DFT results

Task: estimate the r²SCAN result for Sc2Pt2Sn (P4/mbm).
Answer: unscreened plasma energy of free electrons 4.73 eV, least unscreened plasma energy over polarisations 3.66 eV, lowest plasmon 13.29 eV, plasmonic quality −ε1/ε2 at 633 nm 0.13, sunlight absorbed by an opaque piece 38 % and daylight through a 10 nm film 25 %